First-principles data

HSE06 run on MgSnO3 in Ibca finished: unit-cell volume (Z = 16) = 916.8 Å³
PET-OMat-S (machine-learned potential) run on CsNaZn2P2 in P-3m1 finished: unit-cell volume = 147.9 Å³, number of formula units Z = 1, volume per atom = 24.65 Å³
r2SCAN+rVV10 run on NaSc4Se5 in R-3m finished: volume of the unit cell (hexagonal axes) = 631.5 Å³, number of atoms in the cell = 30
PBE run on InAuPdSn in P3m1 finished: cell volume = 87.58 Å³, number of atoms in the cell = 4